crystal & space group & functional & remark & result \\
\hline
Zn$_{7}$Mn$_{9}$S$_{16}$ & P$\bar{4}$, no. 81 & r²SCAN & - & net magnetic moment 5.00 μB/formula unit \\
CaZn4O5 & I-4 & r²SCAN & - & total magnetic moment per formula unit 0.00 μB \\
MgV64Si31C32 & P-6m2 & GGA-PBEsol & - & net magnetic moment 0.00 μB per formula unit \\
NiCoIn & P6$_{3}$/mmc, no. 194 & GGA-PBE & another spin order may be lower & magnetic moment per formula unit 0.92 μB \\
CuSbF$_{6}$ & Fm$\bar{3}$m, no. 225 & r²SCAN & - & magnetic moment 0.00 μB/formula unit \\
Co$_{5}$Pt$_{2}$ & C2/m, no. 12 & r²SCAN & - & total magnetic moment 10.31 μB per formula unit \\
Sc$_{8}$RuBi$_{2}$ & Immm, no. 71 & r²SCAN & - & magnetic moment 0.00 μB/formula unit \\
BaPtCd & P4/nmm, no. 129 & r²SCAN+rVV10 & - & net moment 0.00 μB/formula unit \\
Fe5Si & P-3m1 & DFT-LDA & - & net magnetic moment 9.66 μB/formula unit \\
CdZn$_{4}$Si$_{2}$O$_{8}$(O$_{2}$) & C222$_{1}$, no. 20 & r²SCAN & - & net moment 0.00 μB/formula unit \\
La$_{2}$FeAlO$_{6}$ & I4/m, no. 87 & GGA-PBE & doubtful: the run may have ended in a false, metastable or unconverged electronic or spin state; another spin order may be lower & net moment per formula unit 2.62 μB \\
Sc$_{2}$MnZn$_{3}$ & P6$_{3}$/mmc, no. 194 & r²SCAN & - & total magnetic moment per formula unit 2.9 μB \\
MnFe$_{2}$Co$_{3}$ & C2/m, no. 12 & r²SCAN & another spin order may be lower & net moment 14.31 μB/formula unit \\
Mn$_{4}$FeRu$_{3}$Ni$_{4}$Al$_{4}$ & P$\bar{4}$3m, no. 215 & r²SCAN & another spin order may be lower & net moment per formula unit 16.26 μB \\
Fe$_{2}$NiPt$_{3}$ & P4/mmm, no. 123 & r²SCAN & - & magnetic moment 8.35 μB per formula unit \\
Tl2AgGaF6 & C2/m & r²SCAN & - & net moment per formula unit 0.00 μB \\